{"formula": "La7Ti8O24", "sg": "R32", "case": "double counting: following, bands: r2scan, kelvin: 600, wavelength: 633", "xc": "r2SCAN+DMFT at 600 K with no U on the anions", "calculated paramagnetic-state gap in the dynamical mean-field theory calculation of optical properties [eV]": 0.0, "DMFT reflectance at 633 nm [%]": 8, "DMFT-calculated linear absorption coefficient for 633 nm light [per μm]": 6.1, "∫σ_DMFT(ω)dω/∫σ_band(ω)dω for ħω below 0.5 eV [%]": 74, "α_sol (flat metal surface, DMFT) [%]": 79, "T_vis of a 10 nm film from DMFT [%]": 88}